According to a dielectric-dependent hybrid+SOC, the SrTiO3/BaTiO3 heterojunction, (001) orientation, at the in-plane lattice constant of KNbO3 (remark: this method failed a lab check: barrier for electrons) has an electron barrier from SrTiO3 into BaTiO3 of -0.149 eV.
At the r²SCAN level, Ba2PtRhSr6 (space group Fm-3m) shows a magnetic moment on the barium atom of 0.18 μB, a magnetic moment on the rhodium atom of 0.20 μB and a magnetic moment on the platinum atom of 0.06 μB.
According to r²SCAN, Eu2H6Ru (space group Fm-3m) has a Pugh's ductility index (B/G) of 1.69, a speed of sound (longitudinal) of 3.93 km/s, a transverse wave speed cT of 2.26 km/s, an average sound velocity of 2.51 km/s, a T_Debye of 330 K and a lower limit of lattice thermal conductivity of 0.92 W m⁻¹ K⁻¹.
According to r2SCAN+rVV10, Cl5InSnZn (space group C2/c) has a splitting of the top two valence bands of 0.07 eV.
At the r²SCAN level, FMoNa3O4 (space group Pnma) shows an energy above hull (E_hull) of 15 meV atom⁻¹, an E_coh of 4.73 eV atom⁻¹ and a density of 3.10 g/cm3.
At the r2SCAN with HSE06 band edges level, N_{S} in AlLa3S7Zn (space group P63) (Wyck. 2b, frac. coords. 1/3 2/3 0.78) shows a zero-phonon line for electron capture in charge state 0 of 2.82 eV, a lattice reorganization energy λ (e⁻ capture, initial q = 0) of 0.88 eV, an average vibrational quantum for electron capture by a centre of charge 0 of 26 meV, a lower bound on the electron–phonon coupling strength (Huang–Rhys S) for electron capture at defect charge 0 of 33.1, a classical ΔEb for nonradiative electron capture at charge 0 of 1.07 eV and a free-to-bound emission peak (radiative electron capture, initial q = 0) of 1.94 eV.
At the r²SCAN level, AsGaN2V4 (space group P-6m2) shows a B0 of 153 GPa.
According to r²SCAN, LaPd2Sr (space group P21/m) has a bare plasma frequency ωpl of 3.46 eV, an rms Fermi velocity ⟨v_F²⟩^(1/2) of 4.50 ×10⁵ m/s, a figure of merit ρ0λ of 19.8 ×10⁻¹⁶ Ω m², a smallest principal plasma frequency of 3.19 eV, a maximum Drude plasma frequency of 3.76 eV and a resistivity–mean free path product along the best axis of 17.5 ×10⁻¹⁶ Ω m².
At the r2SCAN+SOC level, GeMnV (space group Pnma) shows a spin magnetization μ₀M of 0.55 T.
According to r²SCAN, B2HfMn3 (space group P6/mmm) has an interband ε2 at 3 eV of 15 and an interband ε2 at 5 eV of 9.9.
At the r2SCAN+rVV10 level, a (1 1 0) slab of Ag2GeHgTe4 (space group I-4) (outermost layer AgGeTe2, subsurface Te, from the bulk band edges) shows a surface EA of 4.8 eV.
At the r²SCAN level, BaGe2In2 (space group Pnma) shows a (ρλ)_max (worst transport axis) of 276 ×10⁻¹⁶ Ω m².